{"compound": "InGa2AlSb4", "space_group": "Cm", "method": "SevenNet-0 (machine-learned potential)", "conventional cell volume (16 atoms) [Å³]": 507.4}
{"compound": "La7Rh3", "space_group": "P63mc", "method": "PET-OMat-S (machine-learned potential)", "conventional cell volume (20 atoms) [Å³]": 593.1, "volume per atom [Å³]": 29.66}
{"compound": "yttrium orthophosphate", "space_group": "Pnma", "method": "r²SCAN", "conventional cell volume (Z = 4) [Å³]": 365.3}
{"compound": "Hg2BiCl", "space_group": "R3m", "method": "PBE", "conventional cell volume (hexagonal axes) [Å³]": 459.0, "number of atoms in the cell": 12}
{"compound": "bismuth copper oxytelluride", "space_group": "P4/nmm", "method": "LDA", "conventional cell volume [Å³]": 147.3, "number of atoms in the cell": 8, "volume per atom [Å³]": 18.41}
{"compound": "GdAuAl", "space_group": "Pnma", "method": "r²SCAN", "conventional cell volume [Å³]": 253.9, "number of atoms in the cell": 12, "volume per atom [Å³]": 21.16}
{"compound": "BaMn2SbAs", "space_group": "I4mm", "method": "HSE06", "remark": "not the ground state; doubtful: it relaxed to a cell whose proportions differ from the given one's by over 8%", "conventional cell volume (10 atoms) [Å³]": 273.3, "volume per atom [Å³]": 27.33}
{"compound": "CaAg2Se2", "space_group": "P-3m1", "method": "r2SCANh", "conventional cell volume (Z = 1) [Å³]": 115.8}
{"compound": "rock-salt sodium bromide", "method": "r2SCAN0", "conventional cell volume [Å³]": 209.6, "number of formula units Z": 4, "volume per atom [Å³]": 26.20}
{"compound": "V3Mo", "space_group": "Fm-3m", "method": "PET-MAD-S 1.6 (machine-learned potential)", "conventional cell volume (16 atoms) [Å³]": 223.5}
{"compound": "Mn3Si", "space_group": "Pm-3m", "method": "LAK", "remark": "doubtful", "conventional cell volume (Z = 1) [Å³]": 57.75}
{"compound": "LiCuInAlTeS3", "space_group": "P1", "method": "HSE06", "conventional cell volume (Z = 1) [Å³]": 181.4}